Simulation summary

With hybrid DFT (HSE06), we obtain for the antimony-fluorine pair (Sb<sub>Ge</sub>–F<sub>O</sub>) in rutile GeO<sub>2</sub> (space group P4<sub>2</sub>/mnm, no. 136) a spin magnetic moment in the +2 charge state of 0 Bohr magnetons and a spin magnetic moment in the 0 charge state of 0 Bohr magnetons. Calculations on the chlorine-chlorine pair (Cl<sub>Se</sub>–Cl<sub>Se</sub>) in ZnSe with hybrid DFT (HSE06) (remark: the host may rearrange around Cl_Se–Cl_Se(0)) yield a spin magnetic moment in the 0 charge state of 0 Bohr magnetons. With hybrid DFT (HSE06), we obtain for the titanium-arsenic pair (Ti<sub>Si</sub>–As<sub>Si</sub>) in 4H-SiC (space group P6<sub>3</sub>mc, no. 186) a spin magnetic moment in the +1 charge state of 0 Bohr magnetons and a spin magnetic moment in the 0 charge state of 1 Bohr magnetons. Calculations on Si on Y's site next to a vacancy of Y in cubic Y2O3 (space group Ia-3) with hybrid DFT (HSE06) (remark: the host may rearrange around Si_Y–v_Y(-4); Si_Y–v_Y(-4) may not be converged) yield a spin magnetic moment in the -4 charge state of 0 Bohr magnetons. Calculations on the germanium-iron pair (Ge<sub>Ga</sub>–Fe<sub>Ga</sub>) in monoclinic Ga<sub>2</sub>O<sub>3</sub> with hybrid DFT (HSE06) yield a spin magnetic moment in the +2 charge state of 4 Bohr magnetons, a spin magnetic moment in the +1 charge state of 5 Bohr magnetons and a spin magnetic moment in the 0 charge state of 4 Bohr magnetons. With hybrid DFT (HSE06), we obtain for the oxygen-boron pair (O<sub>i</sub>–B<sub>Si</sub>) in beta-Si<sub>3</sub>N<sub>4</sub> (remark: B_Si–O_i(+1) can rearrange into a lower defect; B_Si–O_i can rearrange into a lower defect) a spin magnetic moment in the +1 charge state of 0 Bohr magnetons. With hybrid DFT (HSE06), we obtain for F on O's site next to a vacancy of Hf in HfSiO4 (space group I41/amd) (remark: the host may rearrange around F_O–v_Hf(+1)) a spin magnetic moment in the +1 charge state of 0 Bohr magnetons. With hybrid DFT (HSE06), we obtain for the silicon-nitrogen pair (Si<sub>Sc</sub>–N<sub>O</sub>) in cubic Sc<sub>2</sub>O<sub>3</sub> (remark: N_O–Si_Sc(+6) may not be converged; the host may rearrange around N_O–Si_Sc(+6)) a spin magnetic moment in the +6 charge state of 0 Bohr magnetons. Calculations on a monovacancy (V<sub>Si</sub>) in Si with hybrid DFT (HSE06) (remark: another spin is within 0.1 eV) yield a spin magnetic moment in the 0 charge state of 0 Bohr magnetons and a spin magnetic moment in the -1 charge state of 3 Bohr magnetons. Calculations on the tin-antimony pair (Sn<sub>Ge</sub>–Sb<sub>Ge</sub>) in Ge with hybrid DFT (HSE06) yield a spin magnetic moment in the +1 charge state of 0 Bohr magnetons. With hybrid DFT (HSE06), we obtain for the lithium-vacancy pair (Li<sub>i</sub>–V<sub>Si</sub>) in α-quartz SiO<sub>2</sub> (remark: the host may rearrange around v_Si–Li_i(0)) a spin magnetic moment in the 0 charge state of 1 Bohr magnetons. Calculations on the vacancy-vacancy pair (V<sub>N</sub>–V<sub>B</sub>) in hexagonal BN with hybrid DFT (HSE06) (remark: the host may rearrange around v_B–v_N(-2)) yield a spin magnetic moment in the -2 charge state of 0 Bohr magnetons. Calculations on the phosphorus-oxygen pair (P<sub>In</sub>–O<sub>P</sub>) in InP with hybrid DFT (HSE06) yield a spin magnetic moment in the +3 charge state of 0 Bohr magnetons and a spin magnetic moment in the +1 charge state of 0 Bohr magnetons. Calculations on nitrogen on the phosphorus site (N<sub>P</sub>) in GaP with hybrid DFT (HSE06) yield a spin magnetic moment in the 0 charge state of 0 Bohr magnetons. With hybrid DFT (HSE06), we obtain for Ga on Sn's site in rutile SnO2 (space group P42/mnm) a spin magnetic moment in the +1 charge state of 2 Bohr magnetons, a spin magnetic moment in the 0 charge state of 1 Bohr magnetons and a spin magnetic moment in the -1 charge state of 0 Bohr magnetons. With hybrid DFT (HSE06), we obtain for the vacancy-vacancy pair (V<sub>O</sub>–V<sub>Al</sub>) in α-Al<sub>2</sub>O<sub>3</sub> a spin magnetic moment in the +1 charge state of 2 Bohr magnetons. With hybrid DFT (HSE06), we obtain for the magnesium-lithium pair (Mg<sub>Al</sub>–Li<sub>Al</sub>) in AlN a spin magnetic moment in the -1 charge state of 2 Bohr magnetons, a spin magnetic moment in the -2 charge state of 1 Bohr magnetons and a spin magnetic moment in the -3 charge state of 0 Bohr magnetons. Calculations on the niobium-calcium pair (Nb<sub>Zr</sub>–Ca<sub>Zr</sub>) in monoclinic ZrO<sub>2</sub> (space group P2<sub>1</sub>/c, no. 14) with hybrid DFT (HSE06) yield a spin magnetic moment in the -1 charge state of 0 Bohr magnetons, a spin magnetic moment in the -2 charge state of 1 Bohr magnetons and a spin magnetic moment in the -3 charge state of 2 Bohr magnetons. Calculations on Al on Hf's site next to Ta on Hf's site in HfO2 (space group Pca21) with hybrid DFT (HSE06) (remark: some electrons of Al_Hf–Ta_Hf(-5) may be the host's own; Al_Hf–Ta_Hf(-5) may not be converged) yield a spin magnetic moment in the -5 charge state of 1 Bohr magnetons. With hybrid DFT (HSE06), we obtain for the vacancy-nitrogen pair (V<sub>Sn</sub>–N<sub>O</sub>) in α-SnO (space group P4/nmm, no. 129) a spin magnetic moment in the -1 charge state of 0 Bohr magnetons and a spin magnetic moment in the -3 charge state of 0 Bohr magnetons. With hybrid DFT (HSE06), we obtain for Y on Ti's site in anatase TiO2 (space group I41/amd) a spin magnetic moment in the 0 charge state of 1 Bohr magnetons and a spin magnetic moment in the -1 charge state of 0 Bohr magnetons. With hybrid DFT (HSE06), we obtain for the gallium-beryllium pair (Ga<sub>Sb</sub>–Be<sub>Ga</sub>) in GaSb a spin magnetic moment in the -1 charge state of 0 Bohr magnetons and a spin magnetic moment in the -3 charge state of 0 Bohr magnetons. Calculations on the vacancy-carbon pair (V<sub>Si</sub>–C<sub>Si</sub>) in zinc-blende Si<sub>0.5</sub>Ge<sub>0.5</sub> (space group F-43m, no. 216) (ordered alloy phase) with hybrid DFT (HSE06) (remark: C_Si–v_Si can rearrange into a lower defect) yield a spin magnetic moment in the +1 charge state of 1 Bohr magnetons. With hybrid DFT (HSE06), we obtain for the sulfur-silver pair (S<sub>O</sub>–Ag<sub>Zn</sub>) in ZnO (remark: Ag_Zn–S_O(+5) can rearrange into a lower defect; Ag_Zn–S_O(+5) has rearranged away from the named sites; the host may rearrange around Ag_Zn–S_O(+5); Ag_Zn–S_O(+5) may not be converged) a spin magnetic moment in the +5 charge state of 0 Bohr magnetons. With hybrid DFT (HSE06), we obtain for the tellurium-tellurium pair (Te<sub>As</sub>–Te<sub>As</sub>) in GaAs a spin magnetic moment in the +2 charge state of 0 Bohr magnetons. Calculations on the tin-fluorine pair (Sn<sub>Ga</sub>–F<sub>O</sub>) in InGaZnO<sub>4</sub> (space group P2/m, no. 10) (ordered alloy phase) with hybrid DFT (HSE06) yield a spin magnetic moment in the +2 charge state of 0 Bohr magnetons and a spin magnetic moment in the 0 charge state of 0 Bohr magnetons. Calculations on the molybdenum-hafnium pair (Mo<sub>In</sub>–Hf<sub>In</sub>) in bixbyite In<sub>2</sub>O<sub>3</sub> (space group Ia-3, no. 206) with hybrid DFT (HSE06) (remark: Hf_In–Mo_In(+4) may not be converged) yield a spin magnetic moment in the +4 charge state of 0 Bohr magnetons. With hybrid DFT (HSE06), we obtain for the vacancy-beryllium pair (V<sub>N</sub>–Be<sub>Ga</sub>) in GaN a spin magnetic moment in the +2 charge state of 0 Bohr magnetons and a spin magnetic moment in the 0 charge state of 0 Bohr magnetons.